First-principles data

KAl3(SO4)2(OH)6 (space group R-3m) by AM05 -> unit cell volume (hexagonal axes) 744.1 Å³, number of atoms in the cell 78, volume per atom 9.540 Å³
AgSi2As3 (space group #44) by r²SCAN -> unit cell volume 267.0 Å³, number of atoms in the cell 12, volume per atom 22.25 Å³
B33 HfPt by PET-OMat-S (machine-learned potential) -> unit cell volume (8 atoms) 151.2 Å³
InAl2GaO6 (space group #146) by MACE-MPA-0 (machine-learned potential) -> unit cell volume (hexagonal axes) 301.5 Å³, number of formula units Z 3, volume per atom 10.05 Å³
BaGa4Sb2O12 (space group I4/m) by r²SCAN -> unit cell volume 917.3 Å³, number of formula units Z 4
Hg2Cd3S4Se (space group R3m) by LDA -> unit cell volume (hexagonal axes) 756.2 Å³, number of formula units Z 3
ordered ZrAgAl0.5Ga0.5 (space group #187) by r²SCAN -> unit cell volume (6 atoms) 110.5 Å³
ordered Zn0.75Cd0.25S0.75Se0.25 (space group #38) by PET-MAD-S 1.6 (machine-learned potential) -> unit cell volume 347.9 Å³, number of atoms in the cell 16
PdIrSi (space group #189) by PET-OMat-S (machine-learned potential) -> unit cell volume (9 atoms) 130.1 Å³
NbRh6Ge6 (space group P6/mmm) by MACE-MPA-0 (machine-learned potential) -> unit cell volume 202.9 Å³, number of formula units Z 1, volume per atom 15.60 Å³
TmFe2Si2 (space group I4/mmm) by PBE -> unit cell volume (10 atoms) 146.3 Å³
PdPtSbBi (space group P3m1) by PET-OMAD-S (machine-learned potential) -> unit cell volume 85.56 Å³, number of atoms in the cell 4
Li3CaSbO5 (space group #2) by r²SCAN -> unit cell volume 213.0 Å³, number of atoms in the cell 20
Hf3Ta2NbC6 (space group P-3m1) by PET-OMAD-S (machine-learned potential) -> unit cell volume 138.2 Å³, number of atoms in the cell 12
Hf3ZrS3Se5 (space group #8) by rev-vdW-DF2 -> unit cell volume 573.2 Å³, number of formula units Z 2
ordered Ba0.5Sr0.5S (space group #160) by r2SCAN+rVV10 -> unit cell volume (hexagonal axes) 356.0 Å³, number of atoms in the cell 12